DFT results

1. Sr$_2$CaONH (space group Pnma): HSE06 hybrid DFT net spin moment 0.00 μB/atom
2. Ba2LaRuO6 (space group R-3), +1.6% uniaxial strain along [1-100]: TASK net spin moment 0.30 μB/atom
3. Ra6TmAc(BO3)6 (space group R-3): r2SCAN meta-GGA E$_f$ -3.10 eV/atom
4. TaRh$_2$Pt (space group P4/mmm): r2SCAN meta-GGA resistivity × MFP, worst axis 11.9 ×10⁻¹⁶ Ω m²